Compound  Space group  System  Functional  Remark  Result
C16H10CdCl2N10S2  P-1  -  r²SCAN  -  r2SCAN gap without SOC 2.87 eV
InB26P27  F-43m  -  GFN1-xTB (tight binding)  -  computed largest energy gap near the Fermi level 1.633 eV; computed energy of the lowest unoccupied state relative to the highest occupied state 1.633 eV
La2Mg4CuAu  Amm2  -  r²SCAN  -  DOS at the Fermi level (SOC included) 0.56 per eV per atom
Ga7AlTe3Se5  P3m1  Br substituting for Se (site 2 of 5), 1 in 15  rVV10  -  substitution energy 1.00 eV
CsYCdTe3  Cmcm  -  r2SCAN+rVV10  -  computed direct band gap 1.91 eV; computed E_g (with SOC) 1.62 eV
La5Pt3  P6_3/mcm  -  r²SCAN  -  R at λ = 450 nm 38 %; R at λ = 550 nm 64 %; R at λ = 633 nm 69 %; R at λ = 650 nm 70 %
V6Mo5Co  Immm  -  r²SCAN  -  ρ × λ (worst axis) 10.6 ×10⁻¹⁶ Ω m²; current spin polarisation P -22 %
trigonal SiO2(01-11) on rhombohedral Al2O3(01-12), fit 2  -  -  r2SCAN+rVV10  -  W_sep 1.46 J m⁻²; shortest distance across the interface 1.56 Å; interfacial dipole 0.715 eV
Sr2MgWO6  I4/m  manganese atom occupying a magnesium lattice site, under the most favorable growth conditions for the defect  r2SCAN with HSE06 band edges  further charges may be stable  formation energy E_f of the defect with charge +2 for a Fermi level at the top of the valence band -5.67 eV; formation energy E_f of the defect with charge +1 for a Fermi level at the top of the valence band -2.96 eV; formation energy E_f of the defect with charge 0 for a Fermi level at the top of the valence band 0.02 eV; formation energy E_f of the defect with charge -1 for a Fermi level at the top of the valence band 5.37 eV
CaAuBi  P6_3mc  -  GGA-PBEsol  -  enthalpy of formation -0.70 eV per atom
Cu2Ge2AsP3  C2  -  r²SCAN  -  lightness (L*) 55; a* (CIELAB colour) -5; CIELAB b* -14; C* (CIELAB color) 14
Na6CoSe4  P6_3mc  -  HSE  -  ion-clamped dielectric constant 4.07; refraction index 2.02; optical anisotropy Δn 0.034; sub-gap reflectivity R 0.114; electronic dipole polarizability 31.9 Å³ per formula unit